Computed values

a-Al$_{0.37}$Mg$_{0.3}$Ta$_{0.21}$Si$_{0.12}$O$_{x}$ | HSE06 (remark: a learned potential made the glass) | computed gap with tail states: 5.205 eV